Calculated properties

compound; symmetry; case; functional; remark; result
NiPtZnIn; F-43m; -; r2SCAN meta-GGA; -; "imaginary dielectric function ε2 (interband only) at 0.5 eV 12; imaginary dielectric function ε2 (interband only) at 0.75 eV 5.2; imaginary dielectric function ε2 (interband only) at 1 eV 6.8; imaginary dielectric function ε2 (interband only) at 1.25 eV 8.9; imaginary dielectric function ε2 (interband only) at 1.5 eV 10; imaginary dielectric function ε2 (interband only) at 2 eV 11"
Na3AuO2; P4_2/mnm; holes in the valence band; HSE06+SOC; The holes are so heavy that they may hop rather than move in bands, which the calculation assumes; "Seebeck coefficient α for a doping density of 1e+18/cm³ at 900 K 806 uV/K; Seebeck coefficient α for a doping density of 1e+19/cm³ at 900 K 608 uV/K; Seebeck coefficient α for a doping density of 1e+20/cm³ at 900 K 410 uV/K; Seebeck coefficient α for a doping density of 1e+21/cm³ at 900 K 212 uV/K"
Pd3TiSe4; P-43m; -; r2SCAN+rVV10; -; "modulus of elasticity in shear 7.9 GPa; elastic modulus 21.9 GPa; ν 0.39; theoretical density 5.97 g/cc; K 33.3 GPa; universal anisotropy factor AU 2.3"
HRhS2; Pmn2_1; -; rVV10; -; wavenumber of the lowest-lying optical phonon at the Brillouin zone centre (negative if imaginary) 95.19 cm^-1